DFT results

Task: estimate the MACE-MPA-0 (machine-learned potential) result for orthorhombic La₂Ni₃Pd₄ (Fmmm).
Answer: unit cell volume 631.1 Å³, number of atoms in the cell 36 and volume per atom 17.53 Å³

Q: What does DFT-r2SCAN give for matlockite-type BrFPb?
A: The unit cell volume (6 atoms) is 135.2 Å³.

Q: What does r2SCAN+U give for Ba2V3O9 (P21)?
A: The unit cell volume (28 atoms) is 418.3 Å³ and the volume per atom is 14.94 Å³.

Q: What does PET-OMAD-S (machine-learned potential) give for orthorhombic CuTa₉ (Cmmm)?
A: The unit cell volume is 342.1 Å³, the number of atoms in the cell is 20 and the volume per atom is 17.11 Å³.

Task: estimate the HISS+SOC result for V6CN2 (P-31m).
Answer: unit cell volume (9 atoms) 91.06 Å³ and volume per atom 10.12 Å³

Q: What does MACE-MPA-0 (machine-learned potential) give for tetragonal BaHf₂O₆Sr (I4/mmm)?
A: The unit cell volume is 290.8 Å³ and the number of formula units Z is 2.

Q: What does DFT-r2SCAN give for Ti3Ir (Fm-3m) (remark: not the ground state)?
A: The unit cell volume is 251.0 Å³, the number of formula units Z is 4 and the volume per atom is 15.68 Å³.

Q: What does r2SCAN+rVV10 give for W2Cu (P-3m1)?
A: The unit cell volume is 43.56 Å³ and the number of atoms in the cell is 3.

Task: estimate the DFT-PBE result for MnFe2 (Cmmm).
Answer: unit cell volume (Z = 4) 134.5 Å³

Q: What does WC give for orthorhombic As₂In₃N (Imm2)?
A: The unit cell volume (12 atoms) is 283.8 Å³ and the volume per atom is 23.65 Å³.

Q: What does DFT-r2SCAN give for rhombohedral AgF₆Tl (R-3)?
A: The unit cell volume (hexagonal axes, Z = 3) is 346.1 Å³.

Task: estimate the MACE-MPA-0 (machine-learned potential) result for cubic OTi.
Answer: unit cell volume 77.29 Å³, number of atoms in the cell 8 and volume per atom 9.661 Å³

Task: estimate the DFT-r2SCAN result for rhombohedral CeO₁₂Rb₂W₃ (R-3m).
Answer: unit cell volume (hexagonal axes) 882.9 Å³ and number of atoms in the cell 54

Task: estimate the DFT (LDA) result for ordered Hf₀.₅Zr₀.₅O₂ (P-4m2).
Answer: unit cell volume (6 atoms) 64.02 Å³ and volume per atom 10.67 Å³

Task: estimate the DFT-r2SCAN result for trigonal F₅NaOY₂ (P3m1).
Answer: unit cell volume (Z = 1) 121.4 Å³

Task: estimate the r2SCAN+rVV10 result for Cu2CdSnO4 (P4mm).
Answer: unit cell volume 108.6 Å³ and number of formula units Z 1

Task: estimate the DFT-PBEsol result for monoclinic Cd₂Hg₄STe₆Zn (Cm).
Answer: unit cell volume 892.2 Å³ and number of atoms in the cell 28

Task: estimate the DFT-r2SCAN result for cubic HfRe (Pm-3m).
Answer: unit cell volume 34.70 Å³ and number of formula units Z 1

Task: estimate the WC result for α-Sn (Fd-3m).
Answer: unit cell volume 277.6 Å³, number of atoms in the cell 8 and volume per atom 34.70 Å³

Task: estimate the SevenNet-l3i5 (machine-learned potential) result for chalcopyrite AgGaS2 (I-42d).
Answer: unit cell volume 355.1 Å³, number of atoms in the cell 16 and volume per atom 22.19 Å³

Task: estimate the DFT-r2SCAN result for monoclinic IrMg₃Y (P2₁/m).
Answer: unit cell volume (10 atoms) 219.2 Å³ and volume per atom 21.92 Å³

Task: estimate the DFT-HSE06 result for pyrite-type MgTe₂.
Answer: unit cell volume (12 atoms) 351.4 Å³

Q: What does DFT-r2SCAN give for tetragonal Br₂Cs₅P₂V (P4₂/mmc)?
A: The unit cell volume (20 atoms) is 780.0 Å³.

Q: What does DFT-r2SCAN give for tetragonal Ag₂Al₂Sr (P4/nmm)?
A: The unit cell volume (10 atoms) is 219.8 Å³.